Simulation summary

According to r2SCAN+U shifted to the HSE06 gap, Gd2V2O7 (space group Fd-3m) has a direct absorption at 589 nm of 0.00 per μm and an efficiency of an ideal solar cell 0.5 μm thick by direct absorption of 8.5 %. At the r2SCAN+rVV10 shifted to the HSE06 gap level, Ca3LaAs3 (space group P213) shows a direct absorption at 589 nm of 8.7 per μm and an efficiency of an ideal solar cell 0.5 μm thick by direct absorption of 28.2 %.